At the r2SCAN+U, at the ground state's structure level, BaSi2O2N2 (space group P21/c) shows an estimated depth of Ce³⁺'s 5d level below the conduction band of 1.14 eV.